Simulation summary

formula & symmetry & functional & result \\
\hline
Nd4Ni4In & Immm & r²SCAN & unit cell volume 396.5 Å³; number of atoms in the cell 18 \\
tetragonal lutetium zirconium nitride (LuZrN$_2$) & P4/mmm, No. 123 & rMS-RPBEl & unit cell volume 50.88 Å³; number of atoms in the cell 4 \\
trigonal Ti$_2$CN & P$\bar{3}$m1, No. 164 & SevenNet-0 (machine-learned potential) & volume of the unit cell (Z = 3) 118.6 Å³ \\
orthorhombic lithium palladium sulfide (Li$_2$PdS$_2$) & Immm, No. 71 & r²SCAN & unit-cell volume 183.1 Å³; number of formula units Z 2; volume per atom 18.31 Å³ \\
monoclinic Ti$_2$GeWN$_6$ & P2$_1$/c, No. 14 & r²SCAN & unit cell volume 990.4 Å³; number of formula units Z 8 \\
tetragonal Zr$_2$FeCoIr$_4$B$_2$ & P4/mbm, No. 127 & r²SCAN & unit-cell volume (Z = 2) 262.2 Å³ \\
h-BN & - & vdW-DF3-opt2 & conventional cell volume (Z = 2) 35.46 Å³ \\
rhombohedral yttrium indium telluride (YIn$_2$Te$_4$) & R$\bar{3}$m, No. 166 & r2SCAN+rVV10 & volume of the unit cell (hexagonal axes, 21 atoms) 752.0 Å³; volume per atom 35.81 Å³ \\
cubic Li-Au-Ga compound Li$_2$AuGa & F$\bar{4}$3m, No. 216 & GGA-PBEsol & cell volume 235.2 Å³; number of atoms in the cell 16 \\
tetragonal Co-Sn compound CoSn$_2$ & I4/mcm, No. 140 & r²SCAN & unit cell volume (Z = 4) 216.2 Å³; volume per atom 18.01 Å³ \\
trigonal GaB$_2$As$_3$ & P3m1, No. 156 & GGA-PBEsol & unit cell volume 99.08 Å³; number of formula units Z 1 \\
trigonal lanthanum iridium bismuth oxide (LaIrBiO$_6$) & P$\bar{3}$1c, No. 163 & r²SCAN & cell volume (Z = 2) 265.9 Å³; volume per atom 14.77 Å³ \\
cubic potassium rubidium selenide (KRbSe) & F$\bar{4}$3m, No. 216 & SevenNet-0 (machine-learned potential) & unit-cell volume (12 atoms) 502.0 Å³ \\
FeAsO3 & P21/c & r2SCAN+U & unit cell volume (Z = 8) 625.2 Å³ \\
trigonal SnSbCl & P3m1, No. 156 & DFT-LDA & cell volume V 85.00 Å³; number of formula units Z 1; volume per atom 28.33 Å³ \\
monoclinic strontium silver copper fluoride (SrAg$_2$CuF$_6$) & P2$_1$/c, No. 14 & r²SCAN & cell volume (Z = 2) 294.2 Å³ \\
rhombohedral Ba-Ir-In compound BaIrIn$_2$ & R3m, No. 160 & r²SCAN & conventional cell volume (hexagonal axes, Z = 3) 342.4 Å³ \\
tetragonal Ti-Rh-Al compound TiRhAl$_5$ & P4/mmm, No. 123 & SCAN & unit cell volume 110.6 Å³; number of atoms in the cell 7 \\
orthorhombic zinc platinum oxide (ZnPtO$_2$) & Pbcm, No. 57 & r²SCAN & unit cell volume 191.2 Å³; number of atoms in the cell 16; volume per atom 11.95 Å³ \\
rhombohedral bismuth iron oxide (BiFeO$_3$) & R3m, No. 160 & r2SCAN+U & unit-cell volume (hexagonal axes, 15 atoms) 195.0 Å³ \\
trigonal Si$_3$GeSn$_2$ & P3m1, No. 156 & GFN1-xTB (tight binding) & unit cell volume 154.3 Å³; number of atoms in the cell 6 \\
Ba3Ca2As4 & C2/m & r2SCAN+rVV10 & unit cell volume (18 atoms) 580.7 Å³ \\
trigonal GeSi$_5$C$_6$ & P3m1, No. 156 & PET-OMat-S (machine-learned potential) & unit cell volume (12 atoms) 129.1 Å³ \\
cubic ordered Cs$_{0.75}$K$_{0.25}$Br & I$\bar{4}$3m, No. 217 & r²SCAN & volume of the conventional unit cell 623.4 Å³; number of atoms in the cell 16 \\